When rhombohedral In₂Al₃P₂Sb₃ [R3m] (constrained to the In₂Al₃As₂Sb₃ lattice) is calculated with PET-OMat-S (machine-learned potential), the lowest ω_opt(Γ) (< 0 if imaginary) is 33.23 cm⁻¹.